crystal & space group & theory & result \\
\hline
Sc$_3$InO & Imma, #74 & DFT (r2SCAN) & reflectance at 450 nm 49 %; reflectance at 550 nm 45 %; reflectance at 633 nm 49 %; reflectance at 650 nm 50 % \\
Sr$_8$PtP$_2$ & C2/m, #12 & DFT (r2SCAN) & stiffness coefficient c$_{11}$ 46.4 GPa; stiffness coefficient c$_{12}$ 22.1 GPa; stiffness coefficient c$_{13}$ 15.3 GPa; stiffness coefficient c$_{22}$ 34.9 GPa; stiffness coefficient c$_{23}$ 11.7 GPa; stiffness coefficient c$_{33}$ 46.4 GPa \\